First-principles data

PBE+D3(BJ) gives TaAs2 (I4/mmm) a cell volume of 97.78 Å³ and a number of atoms in the cell of 6. TPSS predicts that Y2AgSn (Fm-3m) has a cell volume of 398.2 Å³ and a number of formula units Z of 4. DFT-r2SCAN predicts that Al₃Ge₂RhY₃ (#189) has a unit cell volume of 176.9 Å³ and a number of atoms in the cell of 9. DFT-PBE gives β-Ti a volume of the conventional unit cell (2 atoms) of 34.51 Å³ and a volume per atom of 17.25 Å³. DFT-r2SCAN predicts that BeIn2P2S (P-6m2) has a unit-cell volume (Z = 1) of 136.5 Å³. r2SCAN+D3(BJ) gives wurtzite InN (P63mc) a unit-cell volume of 61.71 Å³, a number of formula units Z of 2 and a volume per atom of 15.43 Å³. PET-OMat-S (machine-learned potential) gives K₄NiPt (#166) a unit cell volume (hexagonal axes) of 691.5 Å³, a number of atoms in the cell of 18 and a volume per atom of 38.42 Å³. DFT-HSE06 predicts that Pb₃Sc₅ (#193) has a volume of the unit cell (Z = 2) of 386.6 Å³ and a volume per atom of 24.16 Å³.